DFT results

HgTl2SnI4 [C2/m], (010)-oriented surface, 11.6 Å film by HSE12s (remark: doubtful: it includes the strain energy of another functional's geometry) => surface energy γ 0.13 J/m^2
non-crystalline Ge31Si20Se8.8S40.2 by HSE06 (remark: a learned potential made the glass) => calculated energy gap excluding band tails 2.206 eV
Li3Ce3HfS8 [R-3m] by r2SCAN => net spin moment 0.00 Bohr magnetons per atom
SiO2 [P6322] by HSE06+BSE => binding energy of the lowest Q = 0 exciton 1.465 eV, refractive index at 589 nm including excitonic effects 1.484; vs observed: SiO2 (amorphous, fused silica glass): refractive index 1.458 (at 589 nm); SiO2 (α-quartz, P3121): exciton binding energy 0.6 eV (single crystal, approximate, absorption edge minus first exciton peak)
RaGa2SiS6 [P1] by r2SCAN => electron DOS effective mass 0.56 m0, 300 K effective density of conduction-band states N_C 1.1e+19 cm^-3, energy offset of the second conduction band from the first 0.36 eV, hole effective mass 2.2 m0, m_dh* 4.4 m0, effective density of states at the valence band edge at 300 K 2.3e+20 cm^-3
Zr3WN6 [Cmc21] by r2SCAN => r2SCAN electronic dielectric constant 8.76
W5RuN6 [P-6m2] by PBEsol => lowest optical phonon frequency at Γ (imaginary shown as negative) -181.4 cm-1
Ca2Ag2ZrSe4S [Cm] by r2SCAN => harmonic mean of the directional hole effective masses 0.482 m0
YRh3Ga2 [P6/mmm] by r2SCAN => shear modulus G 81.4 GPa, modulus of elasticity 209 GPa, Poisson ratio 0.29, mass density 8.83 g/cm³, bulk modulus 160 GPa, universal elastic anisotropy index 0.06
ErIrGe [Pnma], (101)-oriented surface by r2SCAN => surface energy γ 1.20 J/m^2
Mg(NO3)2·2H2O [P21/c], conduction electrons by r2SCAN+SOC => 900 K Seebeck coefficient when doped to 1e+18 carriers per cubic centimeter -799 uV/K, 900 K Seebeck coefficient when doped to 1e+19 carriers per cubic centimeter -601 uV/K, 900 K Seebeck coefficient when doped to 1e+20 carriers per cubic centimeter -402 uV/K, 900 K Seebeck coefficient when doped to 1e+21 carriers per cubic centimeter -204 uV/K
non-crystalline La18.18Si18.18O63.64, Ba dopant on a La site, mean over sites by HSE06 (remark: this method failed its lab check; a learned potential made the glass) => transition level ε(0/1−) measured from the VBM 1.12 eV, transition level ε(0/1−) measured down from the CBM 4.72 eV
cubic SrO (100) on a zircon-type CaCrO4 (101) substrate by r2SCAN+rVV10 with HSE06 band edges => VBO (SrO − CaCrO4) 1.91 eV, CBO (SrO − CaCrO4) 3.13 eV
ordered Sr0.5Ca0.5AuBi [P-3m1] by r2SCAN+rVV10 => ⟨V_Bader⟩(Sr) 20.6 Å^3, ⟨V_Bader⟩(Ca) 14.6 Å^3, ⟨V_Bader⟩(Au) 30.6 Å^3, ⟨V_Bader⟩(Bi) 35.2 Å^3
V3Co3Pt2 [Pmmm] by r2SCAN => absorption cross section per unit volume of a small sphere in water from 400 to 700 nm 8.8 μm²/μm³, absorption cross section per unit volume of a small sphere in water from 700 to 1350 nm 3.6 μm²/μm³
SrRuGa4 [Pmma] by r2SCAN => average interband ε₂ between 800 and 2500 nm 21